First-principles data

We ran vdW-DF-cx on Sm(OH)₂F (Pm) (remark: 4f moments left out) and found that its total spin moment is 0.00 μB per formula unit.

When BaSi₂ (Cmmm) is calculated with DFT-PBE, the net moment per formula unit is 0.00 μB.

When FeTa4S8 (P63/mmc) is calculated with DFT (r2SCAN), the total magnetic moment is 3.33 μB/formula unit.

When HgAl₂Sb₂Te (Imm2) is calculated with DFT (r2SCAN), the net moment per formula unit is 0.00 μB.